Calculated properties

When Sc5Pt2Au (Pbam) is calculated with r2SCAN, the unit-cell volume is 322.4 Å³, the number of atoms in the cell is 16 and the volume per atom is 20.15 Å³.
When LiPF6 (lithium hexafluorophosphate) (P312) is calculated with r2SCAN0, the unit-cell volume (8 atoms) is 80.40 Å³.
When Ba4Pt3Si20 (Pm-3n) is calculated with r2SCAN, the unit-cell volume (54 atoms) is 1116 Å³.
We ran PBE+D3(BJ) on AlIn5Ga2Te3Se5 (Pm) and found that its unit-cell volume (16 atoms) is 473.9 Å³ and its volume per atom is 29.62 Å³.
When V7Mo2 (C2/m) is calculated with PBEsol, the unit-cell volume (Z = 2) is 242.3 Å³.
When BaAg7Al5 (Imm2) is calculated with r2SCAN, the unit-cell volume (26 atoms) is 485.9 Å³.
We ran r2SCAN+U on CoV2O5F2 (Pnc2) and found that its unit-cell volume (20 atoms) is 269.6 Å³.
We ran r2SCAN on VW (Imma) and found that its unit-cell volume (8 atoms) is 116.5 Å³.
When Cd2LiGe (F-43m) is calculated with r2SCAN, the unit-cell volume (Z = 4) is 311.9 Å³.
When CsTl2InCl6 (R3) is calculated with PBEsol, the unit-cell volume (hexagonal axes) is 1028 Å³ and the number of atoms in the cell is 30.
We ran r2SCAN on Sc8C3As2 (C2/m) and found that its unit-cell volume (26 atoms) is 501.8 Å³.
When ZnFeTe2 (P-3m1) is calculated with PBE, the unit-cell volume (4 atoms) is 83.68 Å³ and the volume per atom is 20.92 Å³.
When Mn2InGe (P4/mmm) is calculated with r2SCAN (remark: doubtful: it relaxed to a cell whose proportions differ from the given one's by over 8%), the unit-cell volume is 68.34 Å³ and the number of atoms in the cell is 4.
We ran r2SCAN on VPd2Au (Cmcm) and found that its unit-cell volume is 245.0 Å³, its number of formula units Z is 4 and its volume per atom is 15.31 Å³.
We ran PBEsol on MnPd2PtO6 (Cmmm) and found that its unit-cell volume (20 atoms) is 220.8 Å³.
When Ag4CuAl3 (P2/m) is calculated with HSE03, the unit-cell volume is 128.8 Å³ and the number of formula units Z is 1.
When HfSnO4 (Cmmm) is calculated with r2SCAN, the unit-cell volume is 147.6 Å³ and the number of formula units Z is 2.
When Pd5AgTe (P4/mmm) is calculated with r2SCAN, the unit-cell volume is 120.3 Å³, the number of formula units Z is 1 and the volume per atom is 17.18 Å³.
When AgCuIrF6 (P42nm) is calculated with r2SCAN, the unit-cell volume (18 atoms) is 242.1 Å³.
We ran PBEsol on SnCd4Se2Te3 (R3m) and found that its unit-cell volume (hexagonal axes) is 773.7 Å³ and its number of formula units Z is 3.
When NaAuF4 (sodium tetrafluoroaurate) (I4/mcm) is calculated with HSE06, the unit-cell volume (24 atoms) is 345.3 Å³ and the volume per atom is 14.39 Å³.
We ran PBE on RbAlHf2S6 (P4/mmm) and found that its unit-cell volume is 257.8 Å³ and its number of atoms in the cell is 10.
When Ti4Ga5 (I4/mmm) is calculated with r2SCAN, the unit-cell volume is 283.5 Å³, the number of atoms in the cell is 18 and the volume per atom is 15.75 Å³.
We ran r2SCAN on La2GdNi6 (P-3m1) and found that its unit-cell volume (18 atoms) is 286.6 Å³.